## iron(II) bromide (P-3m1)
PBE0 results
conventional cell volume (3 atoms): 88.17 Å³

## VMnC (Pmn21)
DFT (r2SCAN) results
conventional cell volume (Z = 2): 64.08 Å³
volume per atom: 10.68 Å³

## cubic barium stannate
optB86b-vdW results
conventional cell volume (Z = 1): 71.30 Å³
volume per atom: 14.26 Å³

## Co2Pt4AuPd (P4mm)
PET-OMat-S (machine-learned potential) results
conventional cell volume: 118.2 Å³
number of atoms in the cell: 8

## BaZnCd2O4 (P4/mmm)
MACE-MPA-0 (machine-learned potential) results
conventional cell volume: 124.9 Å³
number of formula units Z: 1

## LuCo3B2 (P6/mmm)
PET-OMat-S (machine-learned potential) results
conventional cell volume (Z = 1): 63.55 Å³

## Cu2Al (Cmmm)
vdW-DF-C09 results
conventional cell volume: 149.0 Å³
number of atoms in the cell: 12

## ScInN2 (Pmc21)
DFT (r2SCAN) results
conventional cell volume: 119.4 Å³
number of atoms in the cell: 8
volume per atom: 14.93 Å³

## InGa4As2Sb3 (R3m)
DFT (r2SCAN) results
conventional cell volume (hexagonal axes, 30 atoms): 826.4 Å³
volume per atom: 27.55 Å³

## Na4ReO5 (P-1)
DFT (r2SCAN) results
conventional cell volume: 235.8 Å³
number of atoms in the cell: 20

## Mo3WCo2Ni8Cu2 (I4/mmm)
PET-OMat-S (machine-learned potential) results
conventional cell volume: 385.4 Å³
number of atoms in the cell: 32

## Sr2CaBN3 (P4/mmm)
rSCAN results
conventional cell volume (7 atoms): 115.8 Å³

## Cu4HfTe4 (I-42m)
r2SCAN+rVV10 results
conventional cell volume: 436.3 Å³
number of atoms in the cell: 18

## MgZn2S2Se (Imm2)
PET-OMat-S (machine-learned potential) results
conventional cell volume (12 atoms): 267.4 Å³
volume per atom: 22.28 Å³

## CuHgScTe3 (Cm)
MACE-MPA-0 (machine-learned potential) results
conventional cell volume (12 atoms): 397.3 Å³
volume per atom: 33.11 Å³

## ScPt2Sn (P63/mmc)
PET-OMat-S (machine-learned potential) results
conventional cell volume (Z = 2): 152.7 Å³

## wurtzite boron nitride
rev-vdW-DF2 results
conventional cell volume: 23.80 Å³
number of formula units Z: 2

## MoPtCo (Cmmm)
SevenNet-l3i5 (machine-learned potential) results
conventional cell volume: 167.8 Å³
number of formula units Z: 4

## Zn5NiSe8 (F-43m)
DFT (r2SCAN) results
conventional cell volume (Z = 4): 1164 Å³

## chalcopyrite copper aluminum disulfide (I-42d)
DFT (r2SCAN) results
conventional cell volume (Z = 4): 293.1 Å³

## Ba-122 (Ba122)
MS2 results
conventional cell volume: 190.2 Å³
number of formula units Z: 2

## face-centered cubic sodium
r2SCAN+rVV10 results
conventional cell volume: 149.4 Å³
number of atoms in the cell: 4

## GaAlO3 (Pna21)
r2SCAN+rVV10 results
conventional cell volume (Z = 8): 382.0 Å³

## HfZrSeS5 (Pm)
rev-vdW-DF2 results
conventional cell volume: 169.3 Å³
number of formula units Z: 1
volume per atom: 21.16 Å³

## Co2Ag3 (R-3m)
DFT (r2SCAN) results
conventional cell volume (hexagonal axes): 225.1 Å³
number of formula units Z: 3

## 2H-barium nickelate
r2SCAN+U results
conventional cell volume: 132.1 Å³
number of formula units Z: 2
volume per atom: 13.21 Å³

## Rb3Ti3O(PO4)3(P2O7) (Pca21)
DFT-PBE results
conventional cell volume (124 atoms): 1784 Å³
volume per atom: 14.39 Å³

## GeSi4C (P3m1)
vdW-DF-cx results
conventional cell volume (6 atoms): 105.8 Å³

## GdPd2In (Immm)
hybrid DFT (HSE06) results
conventional cell volume: 158.5 Å³
number of atoms in the cell: 8
volume per atom: 19.81 Å³

## MnAmSe3 (Cmcm)
DFT (r2SCAN) results
conventional cell volume (Z = 4): 447.8 Å³

## La4Mg5 (I4/mmm)
DFT (r2SCAN) results
conventional cell volume (Z = 2): 547.0 Å³

## TiV4Si3 (I4/mcm)
DFT (r2SCAN) results
conventional cell volume (32 atoms): 423.5 Å³